Calculated properties

Compound; Space group; Case; Theory; Remark; Result
C5TiV4; No. 166; +1% biaxial strain in the (0001) plane; HSE06; -; V/N 9.0 Å³ per atom
ZrNb2Se4Te2; P3m1; -; r²SCAN+D3(BJ); -; lowest optical phonon frequency at Γ (imaginary shown as negative) 22.19 1/cm
As3Ca4Cs; No. 123; -; HSE06; -; calculated energy band gap 1.16 eV
Ba2SbTe5Zn; No. 36; -; r²SCAN+rVV10; -; "EFG tensor eigenvalue V_zz for Zn 11.5 ×10²¹ V/m²; asymmetry parameter of the electric field gradient at Zn 0.12; absolute value of the nuclear quadrupole coupling constant of zinc 34.0 MHz; highest nuclear quadrupole resonance frequency of zinc 10.2 MHz; EFG tensor eigenvalue V_zz for Sb -4.37 ×10²¹ V/m²; asymmetry parameter of the electric field gradient at Sb 0.09"
film of Fm-3m NiSi2 (110) on P-1 In4Sn3O12 (100); -; -; r²SCAN+rVV10; this method failed a lab check: work of separation; W_sep 1.34 J m⁻²
Cu3MoO3; No. 12; -; r2SCAN; -; formation enthalpy -1.14 eV/atom
Au3Mg2Pd2; No. 12; -; r2SCAN; -; "stiffness matrix element C44 49.4 GPa; stiffness matrix element C55 35.9 GPa; stiffness matrix element C66 53.5 GPa; stiffness matrix element C15 -17.3 GPa; stiffness matrix element C25 0.3 GPa; stiffness matrix element C35 13.4 GPa"
AlLa; Pm-3m; -; r2SCAN; without LO-TO splitting; highest-frequency Γ mode without LO–TO splitting 191 1/cm
P63/mmc Ti2GaC(0001) on Fd-3m ZnGa2O4(111); -; -; r²SCAN+rVV10 with HSE06 band edges; this method failed a lab check: a barrier's change between two metals on one substrate; "Schottky barrier to the conduction band -0.18 eV; Schottky barrier to the valence band 4.60 eV"
P-3m1 MgCl2 (0001)/R-3m RbLaO2 (0001) heterointerface; -; -; r²SCAN+rVV10 with HSE06 band edges; -; "valence band offset E_v(MgCl2) − E_v(RbLaO2) -6.14 eV; conduction band offset E_c(MgCl2) − E_c(RbLaO2) -3.89 eV"
AgO6P2; No. 63; -; r2SCAN; -; "electron mass parallel to the a-axis 1.6 m_e; electron effective mass m_e* along the b direction 3.6 m_e"
film of I-42d CuInSe2 (110) on P-4m2 InGaP2 (100) [zincblende (110)]; -; -; r²SCAN+rVV10; -; "W_sep 1.46 J m⁻²; minimum distance across the interface 2.21 Å; interface dipole barrier -0.08 eV"